First-principles data

According to r2SCAN, orthorhombic CrCo$_2$ intermetallic [Cmcm, No. 63] has an energy above hull of 242 meV/atom, a cohesive energy of 4.07 eV/atom, a states at Fermi level of 0.66 per eV per atom, an unenhanced Sommerfeld coefficient of 4.68 mJ/(mol K²) and a density of 8.50 g/cm³.
At the r2SCAN level, TiPt6Ga [P4/mmm] shows an energy above hull of 0.0 meV/atom, a cohesive energy of 5.93 eV/atom, a states at Fermi level of 0.50 per eV per atom, an unenhanced Sommerfeld coefficient of 9.44 mJ/(mol K²), a density of 17.84 g/cm³ and a formation energy with spin-orbit coupling of -0.699 eV/atom.
At the r2SCAN level, tetragonal PtTl$_2$ intermetallic [I4/mcm, No. 140] shows an energy above hull of 25 meV/atom, a cohesive energy of 3.39 eV/atom, a states at Fermi level of 0.36 per eV per atom, an unenhanced Sommerfeld coefficient of 2.58 mJ/(mol K²), a density of 14.8 g/cm³ and a formation energy with spin-orbit coupling of -0.073 eV/atom.
At the r2SCAN level, CaNiRh2Ga4 [R-3m] shows an energy above hull of 69 meV/atom, a cohesive energy of 4.20 eV/atom, a states at Fermi level of 0.49 per eV per atom, an unenhanced Sommerfeld coefficient of 9.28 mJ/(mol K²) and a density of 7.32 g/cm³.
According to r2SCAN, tetragonal Ca$_2$CuIn intermetallic [P4/mmm, No. 123] has an energy above hull of 102 meV/atom, a cohesive energy of 2.89 eV/atom, a states at Fermi level of 0.63 per eV per atom, an unenhanced Sommerfeld coefficient of 5.92 mJ/(mol K²) and a density of 4.28 g/cm³.
According to r2SCAN+rVV10, rhombohedral HgIn$_4$As$_4$Se [R3m, No. 160] has an energy above hull of 10 meV/atom, a cohesive energy of 2.97 eV/atom, a states at Fermi level of 0.001 per eV per atom, an unenhanced Sommerfeld coefficient of 0.03 mJ/(mol K²), a density of 6.09 g/cm³ and a formation energy with spin-orbit coupling of -0.348 eV/atom.
At the r2SCAN level, Ca3LaAl8 [R3m] shows an energy above hull of 4 meV/atom, a cohesive energy of 3.65 eV/atom, a states at Fermi level of 0.42 per eV per atom, an unenhanced Sommerfeld coefficient of 11.9 mJ/(mol K²) and a density of 3.05 g/cm³.
According to r2SCAN, orthorhombic lithium calcium germanide LiCaGe$_2$ [Pnma, No. 62] has an energy above hull of 0.0 meV/atom, a cohesive energy of 3.43 eV/atom, a states at Fermi level of 0.33 per eV per atom, an unenhanced Sommerfeld coefficient of 3.12 mJ/(mol K²) and a density of 3.80 g/cm³.
At the r2SCAN level, orthorhombic Ca$_2$AgAu intermetallic [Pmc2$_1$, No. 26] shows an energy above hull of 0.0 meV/atom, a cohesive energy of 3.20 eV/atom, a states at Fermi level of 0.50 per eV per atom, an unenhanced Sommerfeld coefficient of 4.72 mJ/(mol K²), a density of 6.19 g/cm³ and a formation energy with spin-orbit coupling of -0.591 eV/atom.
According to r2SCAN, monoclinic cobalt titanium sulfide CoTi$_2$S$_4$ [C2/m, No. 12] has an energy above hull of 0.0 meV/atom, a cohesive energy of 5.04 eV/atom, a states at Fermi level of 0.38 per eV per atom, an unenhanced Sommerfeld coefficient of 6.23 mJ/(mol K²) and a density of 4.12 g/cm³.
At the r2SCAN level, orthorhombic ScZr$_3$ intermetallic [Imm2, No. 44] shows an energy above hull of 19 meV/atom, a cohesive energy of 5.27 eV/atom, a states at Fermi level of 0.77 per eV per atom, an unenhanced Sommerfeld coefficient of 7.24 mJ/(mol K²) and a density of 5.60 g/cm³.
According to r2SCAN, Y3Mg3RhPt2 [P-62m] has an energy above hull of 10 meV/atom, a cohesive energy of 4.70 eV/atom, a states at Fermi level of 0.60 per eV per atom, an unenhanced Sommerfeld coefficient of 12.78 mJ/(mol K²), a density of 7.29 g/cm³ and a formation energy with spin-orbit coupling of -0.879 eV/atom.
At the r2SCAN+rVV10 level, orthorhombic niobium selenide NbSe$_3$ [Cmcm, No. 63] shows an energy above hull of 33 meV/atom, a cohesive energy of 4.49 eV/atom, a states at Fermi level of 0.28 per eV per atom, an unenhanced Sommerfeld coefficient of 2.64 mJ/(mol K²) and a density of 6.34 g/cm³. As measured, NbSe3 (monoclinic, Pm) has a density of 6.406 g/cm³.
At the r2SCAN level, monoclinic Ti$_6$TaMo$_2$ intermetallic [C2/m, No. 12] shows an energy above hull of 22 meV/atom, a cohesive energy of 5.31 eV/atom, a states at Fermi level of 1.15 per eV per atom, an unenhanced Sommerfeld coefficient of 24.48 mJ/(mol K²), a density of 7.25 g/cm³ and a formation energy with spin-orbit coupling of -0.055 eV/atom.
At the r2SCAN level, Fe3Sn4 [C2/m] shows an energy above hull of 117 meV/atom, a cohesive energy of 3.75 eV/atom, a states at Fermi level of 0.48 per eV per atom, an unenhanced Sommerfeld coefficient of 7.98 mJ/(mol K²), a density of 8.00 g/cm³ and a formation energy with spin-orbit coupling of 0.118 eV/atom.
At the r2SCAN level, Dy3Pd2Ga9 [Immm] shows an energy above hull of 0.0 meV/atom, a states at Fermi level of 0.17 per eV per atom, an unenhanced Sommerfeld coefficient of 5.7 mJ/(mol K²) and a density of 8.83 g/cm³.
At the r2SCAN level, orthorhombic silver gold antimonide Ag$_6$Au$_5$Sb [Immm, No. 71] shows an energy above hull of 39 meV/atom, a cohesive energy of 3.11 eV/atom, a states at Fermi level of 0.26 per eV per atom, an unenhanced Sommerfeld coefficient of 7.3 mJ/(mol K²), a density of 13.48 g/cm³ and a formation energy with spin-orbit coupling of -0.028 eV/atom.
According to r2SCAN, orthorhombic barium copper silicide Ba$_2$CuSi$_3$ [Fddd, No. 70] has an energy above hull of 0.0 meV/atom, a cohesive energy of 4.16 eV/atom, a states at Fermi level of 0.14 per eV per atom, an unenhanced Sommerfeld coefficient of 1.98 mJ/(mol K²) and a density of 4.63 g/cm³.
According to r2SCAN, cubic titanium indium antimonide Ti$_6$InSb [Pm$\bar{3}$, No. 200] has an energy above hull of 1 meV/atom, a cohesive energy of 4.45 eV/atom, a states at Fermi level of 0.67 per eV per atom, an unenhanced Sommerfeld coefficient of 12.64 mJ/(mol K²), a density of 5.96 g/cm³ and a formation energy with spin-orbit coupling of -0.319 eV/atom.
According to r2SCAN+rVV10, Sc5SnBi4 [I4/m] has an energy above hull of 54 meV/atom, a cohesive energy of 4.26 eV/atom, a states at Fermi level of 0.25 per eV per atom, an unenhanced Sommerfeld coefficient of 5.9 mJ/(mol K²), a density of 7.39 g/cm³ and a formation energy with spin-orbit coupling of -0.778 eV/atom.
At the r2SCAN level, orthorhombic SrCo$_2$Sn$_8$ intermetallic [Cccm, No. 66] shows an energy above hull of 51 meV/atom, a cohesive energy of 3.51 eV/atom, a states at Fermi level of 0.45 per eV per atom, an unenhanced Sommerfeld coefficient of 11.8 mJ/(mol K²), a density of 7.20 g/cm³ and a formation energy with spin-orbit coupling of -0.111 eV/atom.
At the r2SCAN level, orthorhombic V$_2$Mn intermetallic [Cmcm, No. 63] shows an energy above hull of 14 meV/atom, a cohesive energy of 4.33 eV/atom, a states at Fermi level of 0.51 per eV per atom, an unenhanced Sommerfeld coefficient of 3.60 mJ/(mol K²) and a density of 6.89 g/cm³.
According to r2SCAN, orthorhombic HfVW intermetallic [Imma, No. 74] has an energy above hull of 1 meV/atom, a cohesive energy of 6.44 eV/atom, a states at Fermi level of 1.33 per eV per atom, an unenhanced Sommerfeld coefficient of 9.42 mJ/(mol K²), a density of 13.38 g/cm³ and a formation energy with spin-orbit coupling of -0.104 eV/atom.
At the r2SCAN level, orthorhombic VNi$_6$Pt$_5$ intermetallic [Immm, No. 71] shows an energy above hull of 57 meV/atom, a cohesive energy of 5.27 eV/atom, a states at Fermi level of 1.00 per eV per atom, an unenhanced Sommerfeld coefficient of 28.4 mJ/(mol K²), a density of 14.85 g/cm³ and a formation energy with spin-orbit coupling of -0.184 eV/atom.